Simulation summary

Within HSE, Rb2LiScCl6 in Fm-3m is found to have a computed minimum vertical gap between the valence and conduction bands of 5.35 eV and a computed SOC-corrected band gap of 5.32 eV.
Gd4N2Se2S in C2/m was studied in HSE, where its computed minimum vertical gap between the valence and conduction bands equals 2.31 eV.
CdSn3GeTe4Se in P3m1 was studied in r²SCANh, where its computed minimum vertical gap between the valence and conduction bands equals 0.93 eV, its computed SOC-corrected band gap equals 0.68 eV, its ρ_calc equals 5.97 g cm⁻³ and its energy relative to competing phases equals 45 meV/atom.
CsIBr4 in C2/c was studied in HSE, where its computed minimum vertical gap between the valence and conduction bands equals 2.91 eV, its computed SOC-corrected band gap equals 2.76 eV and its computed lowest direct energy gap with spin–orbit effects equals 2.76 eV.
NaNi2NpO6 in R3 was studied in HSE, where its computed minimum vertical gap between the valence and conduction bands equals 2.48 eV and its computed SOC-corrected band gap equals 2.27 eV.
inverse spinel cobalt ferrite in Imma was studied in HSE, where its computed minimum vertical gap between the valence and conduction bands equals 2.17 eV.
Within HSE, Li2CuVSe2S2 in Cmm2 is found to have a computed minimum vertical gap between the valence and conduction bands of 2.47 eV.
Within HSE, C18H17N3O2 in P-1 is found to have a computed minimum vertical gap between the valence and conduction bands of 3.22 eV and a computed SOC-corrected band gap of 3.21 eV.